| Crystal | Symmetry | Functional | Remark | Alloy formation enthalpy from the P$\bar{1}$ parent compounds SiAsS and SnAsS [meV/atom] |
|---|---|---|---|---|
| SnSiAs$_2$S$_2$ | P1 | r2SCAN+D3(BJ) | doubtful: the cell and its end members may not have kept one structure | 5.737 |